First-principles data

When monoclinic TlMnVCl₆ (space group C2) is calculated with r²SCAN+U+rVV10, the width of the fully spin-polarized energy window below the VBM is 0.48 eV and the conduction band edge splitting ΔE_c between spin channels is 1.26 eV.

When Rb2KVF6 (space group C2/m) is calculated with r²SCAN+U, the width of the fully spin-polarized energy window below the VBM is 3.59 eV and the conduction band edge splitting ΔE_c between spin channels is 1.24 eV.